* (101) MgSc₅Pt₄ surface (No. 123), 9.8 Å slab: HSE12s (remark: doubtful: it includes the strain energy of another functional's geometry) E_surf 1.63 J m⁻²
* gamma'-MoC (No. 194): AM05 incompressibility 362 GPa
* Fe₂TiSi (No. 123): DFT-r2SCAN Fe 3d partial density of states at the Fermi level per eV per Fe atom 0.10, Ti 3d partial density of states at the Fermi level per eV per Ti atom 0.007, Si 3p partial density of states at the Fermi level per eV per Si atom 0.004
* CaTlSeCl (No. 160): DFT (LDA) min. optical phonon freq. at Γ (imag. as negative) 64.04 cm⁻¹
* MnTi₂S₆ (No. 164): DFT-HSE06 double refraction at 193 nm calculated from HSE06 hybrid-functional bands 0.336, refractive index n at 193 nm from the HSE06 band structure 1.54
* Zr₆MoPd (No. 139): DFT-r2SCAN CIE L* 82, redness (a*) 0.00, CIELAB b* 2, metric chroma C*_ab 2
* TaRhNi (No. 194): WC (remark: doubtful) density of states N(E) averaged over approximately E_F ± 0.2 eV 0.421 states/eV per atom
* cubic CsSnI₃: r2SCAN+rVV10 ΔE_f -1.04 eV per atom